r²SCAN run on LiBeAs (P63mc) finished: unit-cell parameter a = 3.856 Å, c = 6.234 Å, volumetric mass density = 3.759 g/cm³, mean nearest-neighbor separation = 2.383 Å [measured: LiBeAs (ZrSiS type, P4/nmm): density = 3.41 g/cm³ (single crystal)]
PBEsol+SOC run on AuAgZn2 (Fm-3m) finished: calculated E_g = 0.00 eV